Computed values

Compound  Space group  Case  Theory  Result  measured
Ba3V2O3S4  P63, No. 173  -  r2SCAN meta-GGA  ∂P_a/∂T at constant strain at room temperature 2.2 MPa/K; thermal pressure coefficient along the b axis at room temperature 2.2 MPa/K; thermal pressure coefficient along the c axis at room temperature 2.0 MPa/K  -
Fe5Pt3  I4/mmm, No. 139  double counting: fixed, bands: r2scan, kelvin: 600  r²SCAN+DMFT at 600 K with a fixed double counting  magnetic-ion PDOS normalized to the total DOS at the poorer DMFT gap edge (0 when the gap is absent or determined by a wide band) 0.00 %; mean persistent Fe moment (DMFT) 2.29 Bohr magnetons  -
Pb2CdS3  Imm2, No. 44  -  r²SCAN+rVV10 shifted to the HSE06 gap  refractive index at 589 nm for light polarized along a 3.92; refractive index at 589 nm for light polarized along b 3.82; refractive index along the c axis at 589 nm 3.92  -
Ag2PdGeSe4  I-4, No. 82  -  r²SCAN+rVV10  ΔE_f -0.13 eV atom⁻¹  -
Rb2ThF6  P-62m  La on Th's site  r²SCAN with HSE06 band edges  E_ZPL (electron capture, initial charge 0) 7.30 eV; Franck-Condon shift d_FC for capture of an electron by a center of charge 0 1.97 eV; ⟨ħω⟩ (e⁻ capture, initial q = 0) 31 meV; lower limit of the Huang-Rhys parameter for electron capture at q = 0 63.4; classical electron capture barrier ΔE_b (initial charge 0) 3.61 eV; emission peak energy for radiative electron capture in charge state 0 5.33 eV  -
Ag4Al  I4/m  (110) surface, 13.5 Å film  HISS  near-Fermi-level density of states (DOS, window half-width ≈ 0.2 eV) 0.254 states/eV per atom  -
brookite TiO2  Pbca, No. 61  -  HSE06 hybrid DFT  calculated minimum vertical gap between the valence and conduction bands 3.87 eV  band gap = 3.2 eV (brookite, direct)
ZnSi2As2Te2  P-421m  (211) surface  r2SCAN meta-GGA  surface energy σ 0.49 J m-2  -
Rh2MnAl  Fm-3m, No. 225  neutral vacancy on the Al sublattice, Al-rich limit  r2SCAN meta-GGA  defect formation energy (no ionic relaxation) 4.52 eV; variation of the total magnetic moment 0.0 Bohr magnetons  -
elpasolite Cs2NaYBr6  Fm-3m, No. 225  free carriers (electrons)  r²SCAN + SOC  thermoelectric power (TEP) at 600 K with doping of 1e+18 per cubic centimetre -753 μV/K; thermoelectric power (TEP) at 600 K with doping of 1e+19 per cubic centimetre -554 μV/K; thermoelectric power (TEP) at 600 K with doping of 1e+20 per cubic centimetre -357 μV/K; thermoelectric power (TEP) at 600 K with doping of 1e+21 per cubic centimetre -166 μV/K  -
AlSn3C3N  Pm  -  HSE06 hybrid DFT  ΔE_f 0.38 eV atom⁻¹  -
Ba2Sr6PdAu  Fm-3m  -  r2SCAN meta-GGA  electric field gradient V_zz at Ba 0.00 ×10²¹ V/m²; electric field gradient V_zz at Sr -6.85 ×10²¹ V/m²; EFG asymmetry parameter η at the Sr site 0.00; magnitude of the Sr quadrupole coupling constant 50.5 MHz; highest pure quadrupole resonance frequency of strontium 8.42 MHz; electric field gradient V_zz at Pd 0.00 ×10²¹ V/m²  -